DFT (PBEsol) gives Ba2AsI (space group R3m) a harmonic mean of the directional hole effective masses of 1.570 m0.